formula & method & conventional cell volume (2 atoms) [Å³] \\
\hline
B2 ruthenium aluminide & PET-OMAD-S (machine-learned potential) & 26.31 \\